TaCoRuIr (space group Pmmm, no. 47) was studied in DFT-r2SCAN, where its logarithmic derivative of the magnetic moment with respect to volume equals 3.75 and its incompressibility K equals 265 GPa.
Within DFT-r2SCAN, Ba6In2O (space group P21/c) is found to have a logarithmic derivative of the magnetic moment with respect to volume of 0.16 and an incompressibility K of 17.4 GPa.
Hf4Fe7Si6 (space group Im-3m, no. 229) was studied in DFT-r2SCAN, where its logarithmic derivative of the magnetic moment with respect to volume equals 2.20 and its incompressibility K equals 168 GPa.
Within DFT-r2SCAN, VMn5Si2 (space group R-3m) is found to have a logarithmic derivative of the magnetic moment with respect to volume of 1.63 and an incompressibility K of 227 GPa.
Within DFT-r2SCAN, Sc3AsS (space group Pnma) is found to have a logarithmic derivative of the magnetic moment with respect to volume of 1.22 and an incompressibility K of 87.4 GPa.
Mn14FeCo (space group P4/mmm, no. 123) was studied in DFT-r2SCAN, where its logarithmic derivative of the magnetic moment with respect to volume equals 0.79 and its incompressibility K equals 75.0 GPa.
Within DFT-r2SCAN, W2FeB2 (space group Immm, no. 71) is found to have a logarithmic derivative of the magnetic moment with respect to volume of 3.73 and an incompressibility K of 315 GPa.
Ti3Au4Al2 (space group P-3m1) was studied in DFT-r2SCAN, where its logarithmic derivative of the magnetic moment with respect to volume equals 1.24 and its incompressibility K equals 144 GPa.
YCoSn (space group Pnma, no. 62) was studied in DFT-r2SCAN, where its logarithmic derivative of the magnetic moment with respect to volume equals 1.03 and its incompressibility K equals 76.7 GPa.
Within DFT-r2SCAN, NiPt3Zn2 (space group P4/mmm, no. 123) is found to have a logarithmic derivative of the magnetic moment with respect to volume of 1.12 and an incompressibility K of 202 GPa.
Fe2Rh4ZnGa (space group P4/mmm) was studied in DFT-r2SCAN, where its logarithmic derivative of the magnetic moment with respect to volume equals 0.24 and its incompressibility K equals 217 GPa.
Cs3Bi2 (space group C2/c, no. 15) was studied in r2SCAN+rVV10, where its logarithmic derivative of the magnetic moment with respect to volume equals 0.03 and its incompressibility K equals 12.3 GPa.